Crystal	Symmetry	Theory	Unit-cell volume [Å³]	Number of atoms in the cell
KCuThSe₃	#11	r2SCAN	349.8	12